Formula; Space group; Method; Volume by a learned potential, on a structure that it relaxed and DFT didn't [Å³ per atom]; Formation energy by a learned potential, on a structure that it relaxed and DFT didn't [eV per atom]; Energy above rivals by a learned potential, on a structure that it relaxed and DFT didn't [meV per atom]
Ag2 Lu5 Pd4 Y2; I4/mmm, no. 139; a learned potential, on a structure that the potential relaxed and DFT didn't; 21.55; -0.681; 18
Ga2 Ge2 Pt2 S5; Cmc21, no. 36; a learned potential, on a structure that the potential relaxed and DFT didn't; 18.07; -0.657; 105
Tl2 Y3; P4/mbm, no. 127; a learned potential, on a structure that the potential relaxed and DFT didn't; 28.11; -0.491; 42
Cl2 Li4 S1; R-3m, no. 166; a learned potential, on a structure that the potential relaxed and DFT didn't; 17.78; -1.849; 37
As1 F8 Mn1; C2/m, no. 12; a learned potential, on a structure that the potential relaxed and DFT didn't; 12.24; -2.349; 57
SrCaNi; P-62m; a learned potential, on a structure that the potential relaxed and DFT didn't; 28.71; 0.038; 112